According to r²SCAN, rossite CaV2O6·4H2O has a hole mass (along a) of 1.3 m_e and a hole mass (at 10° from c) of 30 m_e.
At the r2SCAN+rVV10 level, In2MgS4 (R-3m) shows a net moment of 0.00 μB per atom.
At the SevenNet-0 (machine-learned potential) level, VCr2 (C2/m) (remark: doubtful: it relaxed to a cell whose proportions differ from the given one's by over 8%) shows an energy of formation of -0.12 eV per atom.
According to MACE-MPA-0 (machine-learned potential), AgFeClBr3 (P1) has a shear modulus (Hill average) of 2.51 GPa, a Young's modulus (Hill average) of 6.42 GPa, a Poisson's ratio (Hill average) of 0.278, a longitudinal speed of sound in a polycrystal of 1.533 km/s, a transverse speed of sound in a polycrystal of 0.850 km/s and an elastic Debye temperature of 86.21 K.
At the r²SCAN level, GeHgRb2 (Cmcm) (temperature: 300) shows a lattice thermal conductivity along c at 300 K by the Boltzmann equation in r2SCAN of 0.61 W/(m K).
At the r2SCAN+rVV10 level, C6H18HgMnN4Sb2Se5 (P-1) shows an electrons per atom (filled shells, C 2p) of 2.8, a band centre from the valence band top (filled shells, C 2p) of -6.59 eV, an electrons per atom (filled shells, Se 4p) of 4.7 and a band centre from the valence band top (filled shells, Se 4p) of -2.09 eV.
At the r²SCAN level, ordered Sr0.5Ca0.5AuZn (P-3m1) shows a reflectance (450 nm) of 61 %, a reflectance (550 nm) of 58 %, a reflectance (633 nm) of 60 % and a reflectance (650 nm) of 62 %.
According to PBEsol+DMFT at 600 K with a fixed double counting, Fe7GaAl4 (P-3m1) has a magnetic ions' share of the states at the poorer edge of the gap by DMFT, taken as 0 if there is no gap or a wide band sets it of 0.00 % and a mean lasting moment of the Fe atoms by DMFT of 1.31 μB.
According to GGA-PBEsol, Mg2HgZn2S5 (I-4m2) has an energy of formation of -0.91 eV per atom.
According to r2SCAN+rVV10, ErSe4Tl2Y (P2/m) has a hole mass (normal to the ab plane) of 0.16 m_e, a hole mass (along a) of 0.45 m_e and a hole mass (along b) of 0.46 m_e.
At the r2SCAN+rVV10 level, amorphous indium tungsten oxide (W/(In+W) = 0.18) (remark: a learned potential made the glass) shows a harmonic heat capacity (100 K) of 0.160 J/(g K), a harmonic heat capacity (150 K) of 0.228 J/(g K), a harmonic heat capacity (200 K) of 0.280 J/(g K), a harmonic heat capacity (250 K) of 0.318 J/(g K), a harmonic heat capacity (300 K) of 0.345 J/(g K) and a harmonic heat capacity (400 K) of 0.380 J/(g K).
At the r2SCAN+rVV10 with HSE06 band edges level, Li2O(111) (Fm-3m) on a BaSnO3(110) (Pm-3m) substrate shows a valence offset (film less substrate) of 1.98 eV and a conduction offset (film less substrate) of 6.06 eV.
According to r²SCAN, AgBO2 (Cc) has an elastic constant (C44) of 14.1 GPa, an elastic constant (C55) of 14.0 GPa, an elastic constant (C66) of 7.7 GPa, an elastic constant (C15) of 3.6 GPa, an elastic constant (C25) of -6.9 GPa and an elastic constant (C35) of -12.2 GPa.
According to r²SCAN, the point defect C_O in amorphous zirconium-oxygen (33.3 at.% Zr and 66.7 at.% O) (mean across sites) (remark: the same calculation in HSE06 failed its lab check; a learned potential made the glass) has a transition level above valence band (0/-2) of 2.38 eV, a transition level above valence band (+1/-2) of 2.38 eV and a transition level above valence band (+2/-2) of 2.33 eV.
At the r2SCAN+rVV10 level, TiNb2 (Fmmm) shows a shear modulus of 41 GPa and a Young's modulus of 112 GPa.
At the r²SCAN level, Ga3Pt2Rh3 (Immm) shows a reflectance (450 nm) of 51 %, a reflectance (550 nm) of 55 %, a reflectance (633 nm) of 59 % and a reflectance (650 nm) of 60 %.
According to r²SCAN, TbBi2O4I (P4/mmm) has a vibrational free energy (50 K) of 45 meV/atom, a vibrational free energy (100 K) of 41 meV/atom, a vibrational free energy (200 K) of 24 meV/atom, a vibrational free energy (298 K) of -2 meV/atom, a vibrational free energy (600 K) of -122 meV/atom and a vibrational free energy (1000 K) of -339 meV/atom.
At the r2SCAN+rVV10 level, a film of Pb(111) on LaInO3(100) shows a spacing of 2.28 Å.
At the DD-RSH-CAM level, Li on Ca's site in Sr4CaO5 (I4/m) (remark: further charges may be stable) shows a transition level above valence band (+1/0) of 1.38 eV, a transition level below conduction band (+1/0) of 5.14 eV, a transition level above valence band (0/-1) of 1.88 eV and a transition level below conduction band (0/-1) of 4.64 eV.
At the r2SCAN+rVV10 level, AuBr4Rb (P21/c) shows a rms displacement at 298 K (Br, a) of 0.181 Å, a rms displacement at 298 K (Br, b) of 0.182 Å and a rms displacement at 298 K (Br, c) of 0.187 Å.
According to r2SCAN+U, LaMgMnO6Sn (Pc) has a mean Bader basin volume (Mg) of 5.3 Å³, a mean Bader basin volume (La) of 17.2 Å³, a mean Bader basin volume (Mn) of 8.1 Å³, a mean Bader basin volume (Sn) of 9.8 Å³ and a mean Bader basin volume (O) of 13.2 Å³.
According to LDA (VWN), the (100) Ir8Ni surface (I4/mmm) (slab thickness = 8.1 Å) has a density of states within about 0.2 eV of the Fermi level of 1.305 states/eV per atom.
At the r2SCAN with HSE06 band edges level, largely disordered RuZr on amorphous HfSiO4 with 7 O/nm² between them (remark: a learned potential made the glass; doubtful) shows a hole barrier of 4.439 eV.
At the r2SCAN+U level, CuO14P4V2 (P21/c) shows an effective density of valence states at 300 K of 1.7e+20 per cm³, a distance to the next valence band of its spin of 0.00 eV and a distance to the valence top of the other spin of 1.36 eV.